Calculated properties

Formula	Space group	Method	Field gradient Vzz (Y) [×10²¹ V/m²]	Field gradient's asymmetry (Y)	Field gradient Vzz (In) [×10²¹ V/m²]	Field gradient's asymmetry (In)	Quadrupole coupling size (In) [MHz]	Highest NQR line (In) [MHz]
rhombohedral YInS$_{3}$	R$\bar{3}$	r2SCAN meta-GGA	1.20	0.00	2.05	0.00	38.2	6.37